Simulation summary

Fr2GeB4O9 [C2] | r²SCAN | volume per atom: 14.9 Å³/atom
AgNi(SO4)2 [P-1], (001) slab, outermost layer half a plane of Ag, subsurface O | r²SCAN | surface energy γ: 0.52 J m⁻²
Pb2VBr6 [R-3] | HSE | largest sphere-integrated V moment magnitude: 2.56 Bohr magnetons
SnSb2Te4 [R-3m], -1.5% uniaxial strain along [1-100] | evGW0@r2SCAN | calculated minimum direct band gap: 0.409 eV
ordered Cd0.25Zn0.75Se [P-4m2], point defect Se_Zn, 1d position, fractional coordinates 0, 0, 0.5, optimal growth conditions for forming this defect | r2SCAN+rVV10 with HSE06 band edges | defect formation energy of the +2 charge state for EF at the valence band edge: 0.92 eV | defect formation energy of the +1 charge state for EF at the valence band edge: 1.07 eV | defect formation energy of the 0 charge state for EF at the valence band edge: 1.70 eV | defect formation energy of the -1 charge state for EF at the valence band edge: 3.39 eV | defect formation energy of the -2 charge state for EF at the valence band edge: 5.12 eV
Y3MnGa3Ge2 [P-62m] | r²SCAN | C11: 132 GPa | C12: 50.4 GPa | C13: 56.1 GPa | C33: 165 GPa | C44: 75.3 GPa
Mg2Pt [Pnma] | r²SCAN | reflectance at a wavelength of 450 nm: 59 % | reflectance at a wavelength of 550 nm: 73 % | reflectance at a wavelength of 633 nm: 74 % | reflectance at a wavelength of 650 nm: 75 %
SrYZr8C3N7 [P2/m] | GGA-PBEsol | D_calc: 6.78 g/cm³ | energy relative to the most stable decomposition products: 25 meV atom⁻¹ | electronic DOS g(EF): 0.22 per eV per atom
SrCaTi2O6 [Pmc21], holes | r2SCAN + spin-orbit coupling | S (900 K, doping 1e+18 cm⁻³): 875 μV K⁻¹ | S (900 K, doping 1e+19 cm⁻³): 676 μV K⁻¹ | S (900 K, doping 1e+20 cm⁻³): 478 μV K⁻¹ | S (900 K, doping 1e+21 cm⁻³): 280 μV K⁻¹
Zn4S2SeTe [P4/mmm] | GGA-PBEsol | density of states N(E) averaged over approximately EF ± 0.2 eV: 0.274 states/eV per atom
RbS2IO8 [C2/m] | r²SCAN | energy above the convex hull: 0.0 meV atom⁻¹ | E_coh: 3.83 eV atom⁻¹ | D_calc: 3.11 g/cm³ | E_form (SOC): -1.281 eV atom⁻¹
Ti3PtO [I4/mcm] | r²SCAN | volume-normalized absorption cross section of a small nanosphere in water (400–700 nm): 15 μm²/μm³ | volume-normalized absorption cross section of a small nanosphere in water (700–1350 nm): 4.6 μm²/μm³
LiZrRhSn [F-43m], biaxial ε∥ = -0.75%, (001) plane | SevenNet-l3i5 (machine-learned potential) | volume per atom: 17.0 Å³/atom
V2MoO8 [Cmm2] | r2SCAN+rVV10 (remark: has imaginary modes; without LO-TO splitting) | highest Γ-point phonon frequency: 991 1/cm
WSe2, Cu migration by the interstitial mechanism, bulk 2H, charge +1 | RPA+ on HSE06's orbitals (remark: this method missed its lab check) | barrier height for (0 0 1) in-plane migration: 0.40 eV
Sc4FePd3 [P4/mmm] | r²SCAN | plasma frequency: 5.29 eV | root-mean-square Fermi velocity: 5.21 ×10⁵ m/s | electrical resistivity times electron MFP: 10.4 ×10⁻¹⁶ Ω m² | minimum plasma energy ħω_p: 4.65 eV | ωp,max: 5.58 eV | resistivity × MFP along the best axis: 8.72 ×10⁻¹⁶ Ω m²